Calculated properties

melt-quenched amorphous Al₄₂.₈₆N₁₄.₂₉O₄₂.₈₆, Al interstitial, ⟨…⟩ over sites / r²SCAN (remark: the same calculation in HSE06 failed its lab check in oxides; a learned potential made the glass) / ε(3+/2+) − E_v 2.40 eV / ε(2+/+) − E_v 2.29 eV / ε(3+/+) − E_v 2.34 eV
Si, substitutional Zn atom adjacent to Na at an interstitial site / r²SCAN / ε(0/-) − E_v 0.14 eV
α-quartz GeO₂ (P3₁21), substitutional Hf on the Ge site adjacent to substitutional Y on the Ge site / PBE0 (remark: Hf_Ge–Y_Ge(0) is lower with its parts further apart; Hf_Ge–Y_Ge(-1) is lower with its parts further apart) / ε(0/-) − E_v 2.59 eV
LiTiF5 (C2/c), Ta on Ti's site / r²SCAN with HSE06 band edges (remark: further charges may be stable) / ε(+/0) − E_v 4.59 eV / E_c − ε(+/0) 1.79 eV
Cs₂Rb₃Br₅ (cesium rubidium bromide) (C2/m), substitutional Ba on the Rb site, Wyckoff site 2a, x = 0, y = 0, z = 0 / r²SCAN+rVV10 with HSE06 band edges / ε(+/0) − E_v 4.99 eV / E_c − ε(+/0) 0.21 eV
α-Al₂O₃, substitutional La on the Al site adjacent to Cu at an interstitial site / HSE (remark: the host may rearrange around La_Al–Cu_i(-1)) / ε(+/-) − E_v 7.03 eV / E_c − ε(+/-) 1.08 eV
chalcopyrite Ga₂AsP (I4̄2d), P on the Ga site / HSE / ε(-/2-) − E_v 1.97 eV / E_c − ε(-/2-) 0.08 eV
TiSnO₄ (titanium tin oxide) (Cm), Sn interstitial / DD-RSH-CAM / ε(4+/3+) − E_v 3.39 eV / E_c − ε(4+/3+) 1.46 eV
La2MgZnTe5 (Cmc21), La vacancy, site 4a at 0 0.11 0 / r²SCAN+rVV10 with HSE06 band edges (remark: further charges may be stable) / ε(+/-) − E_v 0.04 eV / E_c − ε(+/-) 1.34 eV / ε(-/2-) − E_v 0.47 eV / E_c − ε(-/2-) 0.90 eV / ε(2-/3-) − E_v 0.59 eV / E_c − ε(2-/3-) 0.78 eV
Cu₂La₂O₂TeS (P4mm), H at an interstitial site / HSE / ε(+/-) − E_v 0.75 eV / E_c − ε(+/-) 1.56 eV
V₂BaTeO₈ (P2₁/c), O vacancy, at (0.37, 0.54, 0.95) on a 4e lattice site / DD-RSH-CAM / ε(2+/+) − E_v 2.76 eV / E_c − ε(2+/+) 2.48 eV
olivine-type Mg2SiS4 (Pnma), S on Si's site / r²SCAN with HSE06 band edges / ε(2-/4-) − E_v 3.52 eV / E_c − ε(2-/4-) 0.51 eV
tetragonal TiSrO₃, substitutional Mg on the Ti site adjacent to substitutional Sc on the Ti site / r²SCAN (remark: sensitive to the host's soft mode; the perfect host can distort, which the reference lacks; Mg_Ti–Sc_Ti(0) has rearranged away from the named sites; the host may rearrange around Mg_Ti–Sc_Ti(0); Mg_Ti–Sc_Ti(-1) has rearranged away from the named sites; the host may rearrange around Mg_Ti–Sc_Ti(-1)) / ε(0/-) − E_v -0.09 eV
Ga₄HgSb₄Te (R3m), Ga on the Hg site / HSE / ε(+/0) − E_v 0.57 eV / E_c − ε(+/0) 0.00 eV
KAuS₅ (potassium gold sulfide) (Ibam), K vacancy, 4d site at (0.5, 0, 0) / r²SCAN with HSE06 band edges (remark: further charges may be stable) / ε(0/-) − E_v 0.62 eV / E_c − ε(0/-) 2.00 eV
zinc-blende SiGe, substitutional B on the Si site adjacent to a Si vacancy, ordered alloy / HSE (remark: B_Si–v_Si can rearrange into a lower defect) / ε(0/-) − E_v 0.39 eV / E_c − ε(0/-) 0.71 eV / ε(-/2-) − E_v 0.83 eV / E_c − ε(-/2-) 0.26 eV
Sr₂ZnP₂ (strontium zinc phosphide) (Cmc2₁), Zn vacancy / r²SCAN+rVV10 with HSE06 band edges / ε(2+/2-) − E_v 0.19 eV / E_c − ε(2+/2-) 1.35 eV
amorphous InGaZnO4, interstitial C, mean over sites / r²SCAN (remark: the same calculation in HSE06 failed its lab check; a learned potential made the glass) / ε(2+/0) − E_v 1.92 eV
MgY₂Se₄ spinel, substitutional Li on the Mg site / DD-RSH-CAM (remark: further charges may be stable) / ε(0/-) − E_v 0.27 eV / E_c − ε(0/-) 2.39 eV
Cd₃BeS₄ (cadmium beryllium sulfide) (I4̄2m), S on the Cd site, Wyckoff site 2a, x = 0, y = 0, z = 0 / r²SCAN with HSE06 band edges (remark: further charges may be stable) / ε(3+/+) − E_v 0.30 eV / E_c − ε(3+/+) 2.41 eV / ε(+/0) − E_v 0.68 eV / E_c − ε(+/0) 2.03 eV / ε(0/-) − E_v 1.87 eV / E_c − ε(0/-) 0.83 eV
chalcopyrite InCuS₂, substitutional Mg on the In site / r²SCAN with HSE06 band edges / ε(0/-) − E_v 0.07 eV / E_c − ε(0/-) 1.13 eV
low quartz (SiO₂), substitutional Mg on the Si site adjacent to F at an interstitial site / HSE (remark: Mg_Si–F_i(+2) can rearrange into a lower defect; the host may rearrange around Mg_Si–F_i(+2); Mg_Si–F_i(+1) can rearrange into a lower defect; the host may rearrange around Mg_Si–F_i(+1); Mg_Si–F_i can rearrange into a lower defect) / ε(2+/+) − E_v 0.48 eV / E_c − ε(2+/+) 7.30 eV
SnMg₂GeN₄ (Pmn2₁), substitutional Li on the Mg site / HSE (remark: further charges may be stable) / ε(0/-) − E_v 0.89 eV / E_c − ε(0/-) 1.84 eV
triclinic V₂Mg₂O₇, O vacancy, lattice site 2i, frac. coords [0.32, 0.26, 0.23] / r²SCAN with HSE06 band edges (remark: further charges may be stable) / ε(2+/+) − E_v 2.71 eV / E_c − ε(2+/+) 1.61 eV